DFT results

pyrolusite (manganese dioxide) (MnO2) by r2SCAN+U, quasi-harmonic to first order, at constant pressure, with the electrons' part, if any → heat capacity at constant pressure at 300 K by r2SCAN+U 51.9 J/(mol K) [experimental value: heat capacity = 54 J/(mol K) (β, 298 K)]
GaMoO4 in I41md by r2SCAN+U, quasi-harmonic to first order, at constant pressure, with the electrons' part, if any → heat capacity at constant pressure at 300 K by r2SCAN+U 111.0 J/(mol K)
LaNiO2(O2) in P-1 by r2SCAN+U, quasi-harmonic to first order, at constant pressure, with the electrons' part, if any → heat capacity at constant pressure at 300 K by r2SCAN+U 116.4 J/(mol K)
Fe9O10 in P-1, No. 2 by r2SCAN+U, quasi-harmonic to first order, at constant pressure, with the electrons' part, if any → heat capacity at constant pressure at 300 K by r2SCAN+U 397 J/(mol K)
monoclinic vanadium(III) oxide (V2O3) by r2SCAN+U, quasi-harmonic to first order, at constant pressure, with the electrons' part, if any → heat capacity at constant pressure at 300 K by r2SCAN+U 93.5 J/(mol K) [experimental value: V2O3 (R-3c): heat capacity = 103.2 J/(mol K) (298 K)]
manganese orthotitanate (Mn2TiO4) in P4322, No. 95 by r2SCAN+U, quasi-harmonic to first order, at constant pressure, with the electrons' part, if any → heat capacity at constant pressure at 300 K by r2SCAN+U 140.0 J/(mol K) [experimental value: Mn2TiO4 (phase not stated): heat capacity = 144.59 J/(mol K) (298 K)]
Sr6Ni5O15 in R32, No. 155 by r2SCAN+U, quasi-harmonic to first order, at constant pressure, with the electrons' part, if any → heat capacity at constant pressure at 300 K by r2SCAN+U 517 J/(mol K)
CaCu3Sn4O12 in Im-3, No. 204 by r2SCAN+U, quasi-harmonic to first order, at constant pressure, with the electrons' part, if any → heat capacity at constant pressure at 300 K by r2SCAN+U 390 J/(mol K)
MnAl2O4 spinel in Fd-3m by r2SCAN+U, quasi-harmonic to first order, at constant pressure, with the electrons' part, if any → heat capacity at constant pressure at 300 K by r2SCAN+U 121.8 J/(mol K) [experimental value: heat capacity = 30.2 cal/(mol K) (spinel, 298 K)]
vanadium dioxide (VO2) in C2, No. 5 by r2SCAN+U, quasi-harmonic to first order, at constant pressure, with the electrons' part, if any → heat capacity at constant pressure at 300 K by r2SCAN+U 57.0 J/(mol K) [experimental value: V2O4 (α, P21/c): heat capacity = 27.96 cal/(mol K) (298 K)]
LiMoO2 in R-3m by r2SCAN+U, quasi-harmonic to first order, at constant pressure, with the electrons' part, if any → heat capacity at constant pressure at 300 K by r2SCAN+U 80.4 J/(mol K)
BaMn2O4 in P21/m, No. 11 by r2SCAN+U, quasi-harmonic to first order, at constant pressure, with the electrons' part, if any → heat capacity at constant pressure at 300 K by r2SCAN+U 142.1 J/(mol K)
kusachiite (copper bismuth oxide) (Bi2CuO4) by r2SCAN+U, quasi-harmonic to first order, at constant pressure, with the electrons' part, if any → heat capacity at constant pressure at 300 K by r2SCAN+U 145.6 J/(mol K)
nickel germanate (Ni2GeO4) in Fd-3m, No. 227 by r2SCAN+U, quasi-harmonic to first order, at constant pressure, with the electrons' part, if any → heat capacity at constant pressure at 300 K by r2SCAN+U 130.9 J/(mol K)
Mg2CoV2O8 in Cmce, No. 64 by r2SCAN+U, quasi-harmonic to first order, at constant pressure, with the electrons' part, if any → heat capacity at constant pressure at 300 K by r2SCAN+U 238 J/(mol K)
HfVO4 in P2/c, No. 13 by r2SCAN+U, quasi-harmonic to first order, at constant pressure, with the electrons' part, if any → heat capacity at constant pressure at 300 K by r2SCAN+U 111.0 J/(mol K)
Li2CrO3 in C2/m by r2SCAN+U, quasi-harmonic to first order, at constant pressure, with the electrons' part, if any → heat capacity at constant pressure at 300 K by r2SCAN+U 114.0 J/(mol K)
BaCu3O4 in Cmmm, No. 65 by r2SCAN+U, quasi-harmonic to first order, at constant pressure, with the electrons' part, if any → heat capacity at constant pressure at 300 K by r2SCAN+U 166.4 J/(mol K)
antifluorite sodium oxide (Na2O) by r2SCAN+U, quasi-harmonic to first order, at constant pressure, with the electrons' part, if any → heat capacity at constant pressure at 300 K by r2SCAN+U 68.7 J/(mol K) [experimental value: heat capacity = 68.2 J/(mol K) (C1 type, 298 K)]
La2Ti2O7 in P21 by r2SCAN+U, quasi-harmonic to first order, at constant pressure, with the electrons' part, if any → heat capacity at constant pressure at 300 K by r2SCAN+U 218 J/(mol K)
quadruple perovskite LaCu3Cr4O12 by r2SCAN+U, quasi-harmonic to first order, at constant pressure, with the electrons' part, if any → heat capacity at constant pressure at 300 K by r2SCAN+U 374 J/(mol K)
AlTiB2O6 in C2/c, No. 15 by r2SCAN+U, quasi-harmonic to first order, at constant pressure, with the electrons' part, if any → heat capacity at constant pressure at 300 K by r2SCAN+U 143 J/(mol K)
Li2VF5 in C2/c, No. 15 by r2SCAN+U, quasi-harmonic to first order, at constant pressure, with the electrons' part, if any → heat capacity at constant pressure at 300 K by r2SCAN+U 168.0 J/(mol K)
K3CuO2 in P41212 by r2SCAN+U, quasi-harmonic to first order, at constant pressure, with the electrons' part, if any → heat capacity at constant pressure at 300 K by r2SCAN+U 140.4 J/(mol K)